Computed values

Al2TaNbO8 (P2) by WC => unit cell volume 121.0 Å³, number of formula units Z 1, volume per atom 10.08 Å³
Sn<sub>2</sub>Cd<sub>2</sub>PSb<sub>3</sub> (C2) by r2SCAN meta-GGA => volume of the conventional unit cell (16 atoms) 517.4 Å³, volume per atom 32.34 Å³
InAg<sub>2</sub>Mg (Fm-3m) by r2SCAN meta-GGA => unit cell volume (Z = 4) 299.5 Å³
monoclinic EuSc3B4O12 (C2/c) by r2SCAN meta-GGA => volume of the unit cell (Z = 4) 871.2 Å³
Cu<sub>2</sub>MoTi<sub>5</sub> (I4/mmm) by EAM (force field) => unit-cell volume (Z = 2) 257.0 Å³
FeZr<sub>2</sub> (I4/mmm) by MACE-MPA-0 (machine-learned potential) => unit cell volume 109.9 Å³, number of atoms in the cell 6, volume per atom 18.31 Å³
PtLa<sub>2</sub>O<sub>4</sub> (I4/mmm) by GGA-PBEsol => conventional cell volume (14 atoms) 207.1 Å³, volume per atom 14.79 Å³
Hf5Ni8Ga3 (Pm-3m) by GGA-PBE => cell volume V 236.2 Å³, number of atoms in the cell 16